DFT results

Formula; Space group; System; Functional; Remark; Result
orthorhombic VPd; Pmma; uniaxial strain ∥ [100]: +1.5%; rev-vdW-DF2; -; wavenumber of the lowest-lying optical phonon at the Brillouin zone centre (negative if imaginary) 55.90 cm⁻¹
Ag2TeI4; I4/m; -; AM05; -; wavenumber of the lowest-lying optical phonon at the Brillouin zone centre (negative if imaginary) 31.96 cm⁻¹
orthorhombic BaPtInSn₂; Imm2; +0.8% (001) biaxial strain; PBEsol; -; wavenumber of the lowest-lying optical phonon at the Brillouin zone centre (negative if imaginary) 47.45 cm⁻¹
rhombohedral MgLa₂GeO₆; R3̄; uniaxial strain ∥ [112̄0]: +1%; r²SCAN; doubtful: the cells may differ in a second way, such as a distortion that only some of them made, so their differences needn't come from the stated change; wavenumber of the lowest-lying optical phonon at the Brillouin zone centre (negative if imaginary) 51.54 cm⁻¹
tetragonal BaAg₂Br₈; I422; uniaxial strain ∥ [110]: +1%; PBEsol; -; wavenumber of the lowest-lying optical phonon at the Brillouin zone centre (negative if imaginary) 34.14 cm⁻¹
trigonal Al₄AsSb₃; P3m1; uniaxial strain ∥ [0001]: +1.5%; PBEsol; -; "wavenumber of the lowest-lying optical phonon at the Brillouin zone centre (negative if imaginary) 40.64 cm⁻¹; mean κ_lat (T = 300 K) 23.15 W/(m K); 300 K lattice thermal conductivity (LTC) transverse to the c axis 24.98 W/(m K); lattice thermal conductivity parallel to c (300 K) 19.47 W/(m K); average lattice thermal conductivity of the isotopically pure crystal at 300 K 23.49 W/(m K)"
cubic Ca₆ZrSe₈; Fm3̄m; P = 4 GPa; r²SCAN; -; "wavenumber of the lowest-lying optical phonon at the Brillouin zone centre (negative if imaginary) 78.73 cm⁻¹; mean clamped-ion dielectric constant 5.624; zero-frequency electronic refractive index (directional average) 2.371; birefringence (ne − no) 0.000"
MgZn3SeTe3; R3m; -; r²SCAN; -; "wavenumber of the lowest-lying optical phonon at the Brillouin zone centre (negative if imaginary) 33.42 cm⁻¹; mean clamped-ion dielectric constant 6.773; zero-frequency electronic refractive index (directional average) 2.603"